When Hf4AuGaC2 (P-6m2, #187) is calculated with DFT-r2SCAN, the E above hull is 51 meV/atom, the cohesive energy is 6.68 eV atom⁻¹, the density of states at the Fermi level is 0.57 per eV per atom, the γ_band is 10.80 mJ/(mol K²), the density ρ is 12.81 g/cm³ and the SOC-corrected formation energy is -0.819 eV atom⁻¹.
We ran DFT-r2SCAN on Ta6Rh5Ir (Immm, #71) and found that its E above hull is 54 meV/atom, its cohesive energy is 7.37 eV atom⁻¹, its density of states at the Fermi level is 0.69 per eV per atom, its γ_band is 19.6 mJ/(mol K²), its density ρ is 15.85 g/cm³ and its SOC-corrected formation energy is -0.535 eV atom⁻¹.
We ran DFT-r2SCAN on Sc6IrAg5 (Cmmm) and found that its E above hull is 8 meV/atom, its cohesive energy is 4.22 eV atom⁻¹, its density of states at the Fermi level is 0.68 per eV per atom, its γ_band is 19.2 mJ/(mol K²), its density ρ is 7.17 g/cm³ and its SOC-corrected formation energy is -0.420 eV atom⁻¹.
We ran r2SCAN+rVV10 on K2TlPbCl6 (P21/c, #14) and found that its E above hull is 75 meV/atom, its cohesive energy is 3.14 eV atom⁻¹, its density of states at the Fermi level is 0.18 per eV per atom, its γ_band is 4.3 mJ/(mol K²), its density ρ is 3.88 g/cm³ and its SOC-corrected formation energy is -1.580 eV atom⁻¹.
We ran DFT-r2SCAN on TaCu4Zn5 (P4/mmm) and found that its E above hull is 23 meV/atom, its cohesive energy is 3.19 eV atom⁻¹, its density of states at the Fermi level is 0.26 per eV per atom, its γ_band is 6.2 mJ/(mol K²), its density ρ is 9.67 g/cm³ and its SOC-corrected formation energy is -0.095 eV atom⁻¹.
When Pd5Ge (Cmmm, #65) is calculated with DFT-r2SCAN, the E above hull is 66 meV/atom, the cohesive energy is 4.31 eV atom⁻¹, the density of states at the Fermi level is 0.53 per eV per atom, the γ_band is 7.50 mJ/(mol K²) and the density ρ is 11.29 g/cm³.
When Y3Ru2Ga4 (C2/m, #12) is calculated with DFT-r2SCAN, the E above hull is 55 meV/atom, the cohesive energy is 4.66 eV atom⁻¹, the density of states at the Fermi level is 0.44 per eV per atom, the γ_band is 9.27 mJ/(mol K²) and the density ρ is 6.93 g/cm³.
We ran DFT-r2SCAN on CoIr3Ga4 (I4/mmm, #139) and found that its E above hull is 35 meV/atom, its cohesive energy is 5.07 eV atom⁻¹, its density of states at the Fermi level is 0.25 per eV per atom, its γ_band is 4.80 mJ/(mol K²), its density ρ is 14.09 g/cm³ and its SOC-corrected formation energy is -0.367 eV atom⁻¹.